Computed values

With r2SCAN+rVV10, we obtain for Ag2CdSnSeS3 (space group Cm, No. 8) an E_above_hull of 23 meV atom⁻¹, an energy of cohesion of 3.30 eV atom⁻¹, a theoretical density of 5.18 g/cc and a spin-orbit-corrected formation energy per atom of -0.417 eV atom⁻¹.